Within r2SCAN meta-GGA, B in an interstitial position in intermetallic SrPd3 in Pm-3m, cubic is found to have a B binding energy (one added atom) of 2.36 eV, a volume change on inserting one B atom of 4.9 Å3 and a net cell magnetic moment change ΔM for one added B atom of 0.00 μ_B.